Simulation summary

Within r²SCAN+rVV10, Au(111) bonded to BaWO4(101) (remark: this method failed a lab check: a work of adhesion's change between two substrates) is found to have a work of separation (WoS) of 0.46 J/m2, an adhesion work (no more than twice the surface energy of the metal) of 0.46 J/m2 and a wetting angle of 129 deg.
Within r²SCAN+rVV10, a LiPb(10-11) (R-3m)/ZrN(100) (Fm-3m) junction is found to have a work of interfacial separation of 1.27 J/m2, a shortest distance across the interface of 3.17 Å and a contact potential across the interface of 2.00 eV.